First-principles data

| Formula | Symmetry | System | Theory | Result |
|---|---|---|---|---|
| ZrV2H3 | Cc, no. 9 | element: H | a learned potential, harmonic, on a structure that the potential relaxed and DFT didn't | upper edge divided by lower edge of the lowest-frequency gap in the phonon spectrum computed with a machine-learning force field (1 without a gap) 3.65; zero-point energy from a machine-learned potential 141.0 meV per atom; vibrational entropy at 298 K from a machine-learning potential 87.0 J/(mol K); H phonon band center (MLIP) 1308 cm-1; rms displacement of H along one axis at 298 K from a machine-learned potential 0.128 Å |
| ZrCo2Si2 | I4/mmm | - | PET-MAD, harmonic (on a structure that the potential relaxed and DFT didn't) | upper edge divided by lower edge of the lowest-frequency gap in the phonon spectrum computed with a machine-learning force field (1 without a gap) 1.23; zero-point energy from a machine-learned potential 51.7 meV per atom; vibrational entropy at 298 K from a machine-learning potential 112.0 J/(mol K); harmonic heat capacity at 298 K by a learned potential 105.5 J/(mol K) |